DFT results

Y$_4$Ru$_3$In (P4/mmm, No. 123)
functional: r²SCAN
Y-4d N(E$_F$) per eV per Y atom: 0.41
Ru-4d N(E$_F$) per eV per Ru atom: 0.47
In-5s N(E$_F$) per eV per In atom: 0.058
In-5p N(E$_F$) per eV per In atom: 0.45

BaIn2Sn4 (Cmmm)
functional: r²SCAN
Ba-5d N(E$_F$) per eV per Ba atom: 0.26
In-5s N(E$_F$) per eV per In atom: 0.077
In-5p N(E$_F$) per eV per In atom: 0.27
Sn-5s N(E$_F$) per eV per Sn atom: 0.066
Sn-5p N(E$_F$) per eV per Sn atom: 0.37

Ge$_5$As$_2$Te$_8$ (C2/m, No. 12)
functional: r2SCAN+rVV10
Ge-4s N(E$_F$) per eV per Ge atom: 0.091
Ge-4p N(E$_F$) per eV per Ge atom: 0.11
As-4s N(E$_F$) per eV per As atom: 0.016
As-4p N(E$_F$) per eV per As atom: 0.33
Te-5s N(E$_F$) per eV per Te atom: 0.014
Te-5p N(E$_F$) per eV per Te atom: 0.24

LaYRu2Si2 (P4mm)
functional: r²SCAN
La-5d N(E$_F$) per eV per La atom: 1.02
La-4f N(E$_F$) per eV per La atom: 0.095
Y-4d N(E$_F$) per eV per Y atom: 1.08
Ru-4d N(E$_F$) per eV per Ru atom: 0.55
Si-3p N(E$_F$) per eV per Si atom: 0.33

Bi3TiO7 (C2221)
functional: r²SCAN
Bi-6s N(E$_F$) per eV per Bi atom: 0.32
Bi-6p N(E$_F$) per eV per Bi atom: 0.035
Ti-3d N(E$_F$) per eV per Ti atom: 0.21
O-2p N(E$_F$) per eV per O atom: 0.41

Hf$_3$Ge$_2$ (P4/mbm, No. 127)
functional: r²SCAN
Hf-5d N(E$_F$) per eV per Hf atom: 0.86
Ge-4s N(E$_F$) per eV per Ge atom: 0.008
Ge-4p N(E$_F$) per eV per Ge atom: 0.12

Mg$_2$TiRh$_4$Ga (P4/mmm, No. 123)
functional: r²SCAN
Ti-3d N(E$_F$) per eV per Ti atom: 0.29
Rh-4d N(E$_F$) per eV per Rh atom: 0.24
Ga-4s N(E$_F$) per eV per Ga atom: 0.012
Ga-4p N(E$_F$) per eV per Ga atom: 0.16

MgAu4Al3 (I4/mmm)
functional: r²SCAN
Au-5d N(E$_F$) per eV per Au atom: 0.063
Al-3p N(E$_F$) per eV per Al atom: 0.23

Sc$_4$Ag$_2$ZnGa (R$\bar{3}$m, No. 166)
functional: r²SCAN
Sc-3d N(E$_F$) per eV per Sc atom: 0.89
Ag-4d N(E$_F$) per eV per Ag atom: 0.091
Zn-3d N(E$_F$) per eV per Zn atom: 0.012
Ga-4s N(E$_F$) per eV per Ga atom: 0.013
Ga-4p N(E$_F$) per eV per Ga atom: 0.43

Sc$_3$NS$_2$ (P$\bar{3}$m1, No. 164)
functional: r²SCAN
Sc-3d N(E$_F$) per eV per Sc atom: 0.63
N-2p N(E$_F$) per eV per N atom: 0.077
S-3p N(E$_F$) per eV per S atom: 0.067

Rh$_2$AuIn$_4$ (R$\bar{3}$m, No. 166)
functional: r²SCAN
Rh-4d N(E$_F$) per eV per Rh atom: 0.45
Au-5d N(E$_F$) per eV per Au atom: 0.056
In-5s N(E$_F$) per eV per In atom: 0.066
In-5p N(E$_F$) per eV per In atom: 0.36

YIrSn (Pnma)
functional: r²SCAN
Y-4d N(E$_F$) per eV per Y atom: 0.45
Ir-5d N(E$_F$) per eV per Ir atom: 0.39
Sn-5s N(E$_F$) per eV per Sn atom: 0.033
Sn-5p N(E$_F$) per eV per Sn atom: 0.39